Calculated properties

formula, symmetry, case, functional, result
Mo4ZnGeC2, P-6m2, -, r2SCAN meta-GGA, bulk resistivity at room temperature 37.9 μΩ·cm
As1 P1 Si1 Zn1, I212121, -, r2SCAN meta-GGA, energy above the convex hull 8 meV atom⁻¹; atomization energy per atom 3.43 eV atom⁻¹; density 4.11 g/cc
NiPd5Cd2, I4/mmm, -, DFT-LDA, density of states N(E) averaged over approximately E_F ± 0.2 eV 1.094 states/eV per atom; spin polarization near the Fermi level -23.35 %; maximum site-projected spin moment 0.516 μB
C4H12CuN10O2, P21/c, -, r²SCAN+rVV10, nearest-neighbour O–H distance 0.98 Å; nearest-neighbour N–H distance 1.02 Å; nearest-neighbour C–H distance 1.09 Å; smallest nitrogen–nitrogen separation d_min 1.31 Å; nearest-neighbour C–N distance 1.33 Å; nearest-neighbour Cu–N distance 2.01 Å
Br6 In1 Np1 Pb1, P-31c, -, r²SCAN+U, density 4.85 g/cc
Ca2 Pb1 S3, Cmcm, carriers: both, "HSE06 with spin-orbit coupling where it matters, averaged at 300 K", HSE06 mean hole effective mass m_h* 0.19 m0
Al2 Ga3 La1, P-3m1, -, MS2, volume 19.8 Å³/atom
Fd-3m TiW(100) [bcc (100)] on Pnnm OsAs2(101), -, -, r²SCAN+rVV10, shortest distance across the interface 2.51 Å; interface dipole potential -0.65 eV